Task: estimate the linear response in r2SCAN result for HgMo6S8 (R-3).
Answer: λe-ph 1.93

Q: What does r²SCAN give for monoclinic ReLiK4O6 (C2/m, #12)?
A: The energy above the convex hull is 54 meV atom⁻¹, the atomization energy per atom is 4.33 eV per atom, the mass density is 4.10 g/cm³ and the formation energy per atom including spin-orbit coupling is -1.857 eV per atom.

Q: What does HSE06 give for trigonal CaMg2P2O8 (P-3, #147)?
A: The computed Eg (direct) is 6.82 eV and the computed band gap including spin-orbit coupling is 6.81 eV.

Task: estimate the r2SCAN+rVV10 result for triclinic Cu2BaP2Se6 (P-1, #2).
Answer: computed Eg (direct) 1.53 eV